CuBSeS [Cc], carriers: holes | PBEsol, with the gap widened to HSE06's | high-frequency dielectric constant with the band gap corrected to the HSE06 value: 7.9 | static permittivity ε_s (HSE06-corrected band gap): 9.0
rubidium platinum selenide Rb2PtSe2 [Immm, No. 71], carriers: holes | PBEsol, with the gap widened to HSE06's | high-frequency dielectric constant with the band gap corrected to the HSE06 value: 5.1 | static permittivity ε_s (HSE06-corrected band gap): 8.6
YHSe [P-6m2, No. 187], carriers: holes | PBEsol, with the gap widened to HSE06's | high-frequency dielectric constant with the band gap corrected to the HSE06 value: 7.9 | static permittivity ε_s (HSE06-corrected band gap): 13.9
BeNH [P4/nmm, No. 129], carriers: electrons | PBEsol, with the gap widened to HSE06's | high-frequency dielectric constant with the band gap corrected to the HSE06 value: 3.1 | static permittivity ε_s (HSE06-corrected band gap): 5.3
antifluorite K2Se [Fm-3m] | PBEsol, with the gap widened to HSE06's | high-frequency dielectric constant with the band gap corrected to the HSE06 value: 3.0 | static permittivity ε_s (HSE06-corrected band gap): 5.9
cesium rubidium selenide CsRbSe [P4/nmm, No. 129] | PBEsol, with the gap widened to HSE06's | high-frequency dielectric constant with the band gap corrected to the HSE06 value: 3.5 | static permittivity ε_s (HSE06-corrected band gap): 11.5
Ca3TeO6 [R3, No. 146], carriers: electrons | PBEsol, with the gap widened to HSE06's | high-frequency dielectric constant with the band gap corrected to the HSE06 value: 3.2 | static permittivity ε_s (HSE06-corrected band gap): 11.4